## LiGeBO4 (I-4), Mg substitutional on Li
HSE results
transition level (-/+) above E_v: 5.35 eV
transition level (-/+) below E_c: 1.44 eV